Simulation summary

crystal & symmetry & theory & remark & result \\
\hline
trigonal Li9Sn2Si & #164 & the RPA on formation and cohesion (on PBEsol's orbitals) & from white Sn & RPA-calculated E_form -0.37 eV per atom \\
monoclinic BaAg2Bi2 & #11 & r2SCAN+rVV10 & - & formation energy per atom -0.5 eV per atom \\
pyrite-type CdS2 & Pa-3 & r2SCAN+rVV10 & - & formation energy per atom -0.5 eV per atom \\
SrPdPb & P-62m & r2SCAN & - & formation energy per atom -0.7 eV per atom \\